{"compound": "Zr2MgN3", "space_group": "Pnma", "system": "Cl interstitial defect", "method": "r²SCAN", "volume change on inserting one Cl atom [Å³]": 23.2, "change in total cell magnetisation on addition of one chlorine atom [μB]": 0.00}